Calculated properties

| Crystal | Method | Result |
|---|---|---|
| ZnO(0001) covered by Ti<sub>3</sub>Ga | r2SCAN | interface energy -4.80 J/m² |
| Si(110) covered by Tl | r2SCAN | interface energy 0.95 J/m² |
| Si(110) covered by VCoSi | r2SCAN | interface energy 1.22 J/m² |
| interphase boundary between Cu and W | r2SCAN | interface energy 1.336 J/m²; work of separation 3.778 J/m² |
| NbAl3 on β-Ga2O3(-201) | r2SCAN | interface energy -2.43 J/m² |
| Si(001) covered by Ti<sub>5</sub>Si<sub>3</sub> | r2SCAN | interface energy 1.03 J/m² |
| TiB2 on 6H-SiC(0001) | r2SCAN | interface energy 1.46 J/m² |
| O-terminated diamond(111) covered by Hf<sub>5</sub>Ga<sub>3</sub> | r2SCAN | interface energy -5.80 J/m² |
| 3C-SiC(001) covered by ScPd | r2SCAN | interface energy 1.27 J/m² |
| Ti2N on ZnO(0001) | r2SCAN | interface energy -2.53 J/m² |
| Ca on H-terminated diamond(111) | r2SCAN | interface energy -0.46 J/m² |
| TiN on InP(110) | r2SCAN | interface energy 1.97 J/m² |
| 3C-SiC(110) covered by ZrB<sub>2</sub> | r2SCAN | interface energy 3.30 J/m² |
| diamond(001) covered by MoP | r2SCAN | interface energy 4.87 J/m² |
| InGaAs<sub>2</sub>(110) covered by Cd | r2SCAN | interface energy 0.47 J/m² |
| Si(110) covered by V<sub>2</sub>AlC | r2SCAN | interface energy 0.40 J/m² |
| 6H-SiC(0001) covered by OsB<sub>2</sub> | r2SCAN | interface energy 1.77 J/m² |
| GaN(10-10) covered by NiGe | r2SCAN | interface energy 1.52 J/m² |
| AlGaAs<sub>2</sub>(110) covered by Hf<sub>3</sub>Si<sub>2</sub> | r2SCAN | interface energy 0.94 J/m² |
| Si(001) covered by ScRe<sub>2</sub> | r2SCAN | interface energy 0.16 J/m² |
| ZnO(0001) covered by Pd<sub>3</sub>B | r2SCAN | interface energy 1.31 J/m² |
| Ge(001) covered by Cr<sub>3</sub>Ga | r2SCAN | interface energy 1.80 J/m² |
| AlN(000-1) covered by Pt<sub>3</sub>Sn | r2SCAN | interface energy 1.71 J/m² |
| CdZnTe<sub>2</sub>(001) covered by LaSi<sub>2</sub> | r2SCAN | interface energy -0.739 J/m² |
| Ti5Si3 on InGaAs2(001) | r2SCAN | interface energy 0.492 J/m² |
| ZnO(10-10) covered by Mo<sub>3</sub>Ge | r2SCAN | interface energy 1.50 J/m² |
| GaN(10-10) covered by Zr<sub>3</sub>In | r2SCAN | interface energy -1.13 J/m² |
| 6H-SiC(000-1) covered by HfZn<sub>2</sub> | r2SCAN | interface energy 0.77 J/m² |
| F-terminated diamond(111) covered by HfRh | r2SCAN | interface energy -4.26 J/m² |
| 3C-SiC(001) covered by RhGa | r2SCAN | interface energy 0.41 J/m² |
| O-terminated diamond(001) covered by Nb | r2SCAN | interface energy -4.80 J/m² |
| diamond(111) covered by RhSi | r2SCAN | interface energy 3.26 J/m² |